Computed values

According to SCAN, PbSiO$_4$ [I4$_1$md, no. 109] (remark: doubtful: it includes the strain energy of another functional's geometry) has a ΔH$_{mix}$ relative to PbO$_2$ (P42/mnm) and SiO$_2$ (P42/mnm) of 202.6 meV/atom.